## Be2Hg5Te7 [R3m]
DFT-r2SCAN results
volume of the conventional unit cell (hexagonal axes, 42 atoms): 1335 Å³
volume per atom: 31.78 Å³

## monoclinic NbW3Ni4Ge4 [Pm, no. 6]
DFT-r2SCAN results
cell volume V (12 atoms): 163.0 Å³
volume per atom: 13.58 Å³